Calculated properties

formula	symmetry	case	functional	strain energy E_s [meV per atom]	average in-plane normal stress (+ tensile, − compressive) [GPa]
φ-AgIn2	I4/mcm	-4.5% biaxial strain in the (110) plane, other dimensions held	PET-OMAD-S (machine-learned potential)	45.39	-8.653